First-principles data

tetragonal LaB$_5$C (space group P4mm) by r2SCAN → compression modulus 198 GPa
Ca2IrC2 (space group P-3m1) by r2SCAN → CIELAB lightness 69, CIE 1976 a* coordinate -4, b* coordinate in CIELAB colour space -5, C*$_{ab}$ 6
orthorhombic Li$_2$MgBr$_4$ (space group Cmmm), point defect Li$_{\mathrm{Mg}}$ by HSE06 (remark: further charges may be stable) → charge-state transition level (0/-) referenced to the VBM 0.66 eV, charge-state transition level (0/-) under the CBM 5.15 eV
rhombohedral CsK$_2$InCl$_6$ (space group R$\bar{3}$) by PET-OMAD-S (machine-learned potential) → Debye temperature (elastic) 148.8 K